r2SCAN with HSE06 band edges predicts that mercury-site lanthanum (La_Hg) in tetragonal MgHgZn2S4 [I-42m] (at the chemical potential limit most favorable to the defect) (remark: further charges may be stable) has a formation energy with Fermi level in mid gap of 1.59 eV.